Computed values

r2SCAN+rVV10 predicts that RbK2InSb2 (Ibam) has a ⟨V_Bader⟩(Rb) of 33.4 Å³, a ⟨V_Bader⟩(K) of 26.5 Å³, a ⟨V_Bader⟩(In) of 25.8 Å³ and a ⟨V_Bader⟩(Sb) of 62.6 Å³.
r2SCAN meta-GGA predicts that La2Y3 (Pnma) has an average volume per atom of 35.5 Å³/atom.
r2SCAN+rVV10 gives Ba8N2S (C2/m) (remark: metallic, and in good metals electrons carry most of the heat) a B/G of 2.29, a speed of longitudinal sound waves of 2.01 km/s, a speed of sound (transverse waves) of 1.05 km/s, an average sound speed v_avg of 1.18 km/s, a Debye temperature of 94 K and a glass limit of κ_lat of 0.17 W/(m K).
r2SCAN+rVV10 gives SrTa2S6 (C2/m) a hole eff. mass (18° from bc-plane normal) of 0.65 m0, a hole effective mass mh* at 18° from [001] of 0.84 m0 and a hole effective mass along the b axis of 0.89 m0.
r2SCAN+rVV10 gives Cd4Te3S (Pmm2) a phonon thermal conductivity κph in the direction where it is highest, from the Boltzmann equation with r2SCAN at 300 K of 3.64 W/(m K).
r2SCAN+rVV10 with HSE06 band edges predicts that F replacing S (FS) in chalcostibite CuSbS2 (Pnma) (site 4c at 0.38 0.25 0.6) (remark: further charges may be stable) has a 300 K emission peak width (FWHM) for capture of a VBM hole by the -1 charge state of 0.29 eV.
r2SCAN meta-GGA predicts that the Mössbauer hyperfine parameters of 189Os in Sc4OsCl4 (C2/c) has an Os isomer shift relative to a ¹⁸⁹Ir source of -1.72 mm/s.
r2SCAN+rVV10 predicts that MgMnSb2S4Br2 (C2/m) has a Vzz at the Mg nucleus of 0.32 ×10²¹ V/m², a magnesium electric field gradient (EFG) asymmetry parameter of 0.67, a Mg quadrupolar coupling magnitude of 1.54 MHz, a highest-frequency Mg NQR line of 0.430 MHz, a Vzz at the Mn nucleus of -3.20 ×10²¹ V/m² and a manganese electric field gradient (EFG) asymmetry parameter of 0.17.